Simulation summary

SrMn(PO4)2 (No. 147) / DFT-HSE06 / sizes of the largest moments within atomic spheres (Mn): 2.61 μB